Compound & Space group & Functional & Result \\
\hline
Tl$_{2}$ZnSnF$_{6}$ & R-3 & HSE06 & computed direct band gap 3.74 eV; computed E$_{g}$ (with SOC) 3.53 eV; computed direct gap E$_{g}$,dir with spin-orbit coupling included 3.57 eV \\
Fr$_{3}$(B$_{12}$H$_{12}$)At & R-3m & r2SCAN & distance to the convex hull 4 meV/atom; density 3.95 g/cc; spin-orbit-corrected formation energy per atom -0.484 eV/atom \\